Calculated properties

* monoclinic Al4AsPSb2 in C2: r²SCAN unit cell volume 404.3 Å³, number of formula units Z 2
* tetragonal Fe2PdZn in P4/mmm: rVV10 (remark: not the ground state) unit cell volume (4 atoms) 54.87 Å³
* zinc-blende GaSb in F-43m: PBEsol unit cell volume 228.7 Å³, number of atoms in the cell 8
* tetragonal Ba2BiH in P4/nmm: PBEsol unit cell volume 253.4 Å³, number of atoms in the cell 8
* monoclinic As6Hf3Mo in P21/m: r²SCAN+rVV10 unit cell volume 388.0 Å³, number of atoms in the cell 20
* orthorhombic CsSe3Ta in Cmc21: r²SCAN unit cell volume (20 atoms) 637.2 Å³, volume per atom 31.86 Å³
* tetragonal AlLa2O6Ru in P4/mmm: PBEsol unit cell volume 114.4 Å³, number of atoms in the cell 10, volume per atom 11.44 Å³
* tetragonal AgDyTe2 in P-421m: r²SCAN unit cell volume 237.5 Å³, number of atoms in the cell 8
* triclinic CdCu2S3SeTi in P1: PBEsol unit cell volume (Z = 1) 162.5 Å³
* Cu3GeS4 in I-42m: r²SCAN+rVV10 unit cell volume 283.8 Å³, number of formula units Z 2
* quartz (O2Si) in P3221: Tersoff (force field) unit cell volume (Z = 3) 123.7 Å³, volume per atom 13.74 Å³
* triclinic SeTe5 in P1: PBEsol unit cell volume 181.7 Å³, number of formula units Z 1
* triclinic CuNO6W in P-1: r²SCAN+rVV10 unit cell volume (Z = 8) 812.2 Å³
* BaTiO3 in R-3: PBE unit cell volume (hexagonal axes, 30 atoms) 446.6 Å³
* Ag3NiBr2F6 in C2/m: r²SCAN+U unit cell volume (24 atoms) 396.5 Å³
* hexagonal MoPt5 in P-62m: EAM (force field) unit cell volume (6 atoms) 92.14 Å³
* trigonal PbS2 in P-3m1: HSE06+D3 unit cell volume (Z = 1) 68.49 Å³
* trigonal Na4S3Se in P3m1: PET-OMat-S (machine-learned potential) unit cell volume 187.6 Å³, number of formula units Z 1
* GeZrO3 in R3m: SevenNet-l3i5 (machine-learned potential) unit cell volume (hexagonal axes) 226.4 Å³, number of atoms in the cell 15
* rhombohedral CdF2O6S2 in R-3: r²SCAN+rVV10 unit cell volume (hexagonal axes, Z = 3) 469.9 Å³
* tetragonal AsBiIn2 in I-42d: PBEsol unit cell volume 519.1 Å³, number of formula units Z 4, volume per atom 32.44 Å³
* monoclinic La2LuMg3N3O3 in C2/m: PBEsol unit cell volume (24 atoms) 337.3 Å³
* monoclinic IrSbSe4 in P21/m: r²SCAN+rVV10 unit cell volume 310.6 Å³, number of formula units Z 2
* tetragonal Co8Mn in I4/mmm: r²SCAN unit cell volume 200.7 Å³, number of atoms in the cell 18
* orthorhombic Mg7O8Zn in Cmmm: PET-OMAD-S+D3(BJ) (machine-learned potential) unit cell volume (32 atoms) 294.1 Å³
* trigonal HfSe2Te2Ti in P3m1: vdW-DF3-opt2 unit cell volume 155.9 Å³, number of formula units Z 1
* trigonal Bi2Mg2Sr in P-3m1: PBEsol unit cell volume 156.7 Å³, number of atoms in the cell 5, volume per atom 31.35 Å³
* monoclinic HgMgTe10 in C2/m: SevenNet-l3i5 (machine-learned potential) unit cell volume 837.1 Å³, number of atoms in the cell 24
* rhombohedral O4Sn3Zn in R3m: LDA unit cell volume (hexagonal axes, Z = 3) 389.0 Å³
* orthorhombic Br3FPdRb2 in Amm2: r²SCAN+rVV10 unit cell volume (Z = 2) 418.3 Å³
* Mn2Co8Ir10B in R-3m: r²SCAN unit cell volume (hexagonal axes) 812.7 Å³, number of atoms in the cell 63, volume per atom 12.90 Å³
* rhombohedral Al7As2PSb4 in R3m: PET-OMAD-S (machine-learned potential) unit cell volume (hexagonal axes) 1089 Å³, number of atoms in the cell 42, volume per atom 25.94 Å³